First-principles data

When cubic SiV3 is calculated with LAK, the site-resolved spin magnetic moment of V is 0.70 μ_B.